LuMnRh2 (space group Fm-3m) | a learned potential, quasi-harmonic to first order, at constant pressure, on a structure that the potential relaxed and DFT didn't | heat capacity at constant pressure at 300 K by a learned potential: 97.2 J/(mol K)
CuAu-ordered AlGaAs2 | PET-OMAD-S (machine-learned potential) | lowest optical phonon at the zone centre (negative if imaginary): 78.87 cm⁻¹ | mean linear thermal expansion coefficient at 300 K: 4.860 10⁻⁶/K | mean Grüneisen parameter at 300 K: 0.574 | heat capacity at constant pressure at 300 K: 91.28 J/(mol K) | entropy at 298.15 K: 124.64 J/(mol K)
KMgAlP2 (space group C2/m), element: K | PBEsol, harmonic, at constant volume | harmonic heat capacity at 298 K by PBEsol: 111.5 J/(mol K)
GaBP2 (space group P3m1) | DFT-PBEsol | lowest optical phonon at the zone centre (negative if imaginary): 114.6 cm⁻¹ | mean linear thermal expansion coefficient at 300 K: 4.160 10⁻⁶/K | thermal expansion coefficient across the c axis at 300 K: 4.516 10⁻⁶/K | thermal expansion coefficient along the c axis at 300 K: 3.446 10⁻⁶/K | mean Grüneisen parameter at 300 K: 0.672 | heat capacity at constant pressure at 300 K: 77.04 J/(mol K)
rock-salt RbF (space group Fm-3m), at 2 GPa | DFT-PBEsol | mean linear thermal expansion coefficient at 300 K: 23.84 10⁻⁶/K | mean Grüneisen parameter at 300 K: 1.466 | heat capacity at constant pressure at 300 K: 49.22 J/(mol K) | entropy at 298.15 K: 76.40 J/(mol K) [experiment: RbF (Fm-3m) at ambient pressure: heat capacity 12.2 cal/(mol K); RbF (NaCl structure, Fm-3m) at ambient pressure: Grüneisen parameter 1.37 (298 K, thermal expansion data); RbF (rock-salt, Fm-3m) at ambient pressure: linear thermal expansion coefficient 27 10⁻⁶/K, standard entropy 75.3 J/(mol K) (298 K)]
hexagonal La2O2S, at 4 GPa | DFT-PBEsol | lowest optical phonon at the zone centre (negative if imaginary): 111.3 cm⁻¹ | mean linear thermal expansion coefficient at 300 K: 7.230 10⁻⁶/K | thermal expansion coefficient across the c axis at 300 K: 6.511 10⁻⁶/K | thermal expansion coefficient along the c axis at 300 K: 8.669 10⁻⁶/K | mean Grüneisen parameter at 300 K: 1.396 | heat capacity at constant pressure at 300 K: 109.85 J/(mol K) [experiment: La2O2S (hexagonal, P-3m1) at ambient pressure: linear thermal expansion coefficient 6 10⁻⁶/K (single crystal, along c), linear thermal expansion coefficient 3 10⁻⁶/K (single crystal, in the basal plane)]
LaNi2Si2 (space group I4/mmm) | PET-OMAD-S (machine-learned potential) | lowest optical phonon at the zone centre (negative if imaginary): 118.1 cm⁻¹ | mean linear thermal expansion coefficient at 300 K: 12.11 10⁻⁶/K | mean Grüneisen parameter at 300 K: 1.782 | heat capacity at constant pressure at 300 K: 116.10 J/(mol K) | entropy at 298.15 K: 150.70 J/(mol K)
cesium barium telluride (Cs2BaTe2) (space group P-3m1, #164), element: Ba | r²SCAN+rVV10, harmonic | ratio of the lowest phonon gap's upper edge to its lower (1 if there is no gap) by r2SCAN: 1 | zero-point energy by r2SCAN: 12.4 meV per atom | vibrational entropy at 298 K by r2SCAN: 277.5 J/(mol K) | harmonic heat capacity at 298 K by r2SCAN: 123.5 J/(mol K) | mean frequency of Ba's vibrations by r2SCAN: 67 cm⁻¹ | root-mean-square displacement of Ba along one axis at 298 K by r2SCAN with dispersion forces: 0.143 Å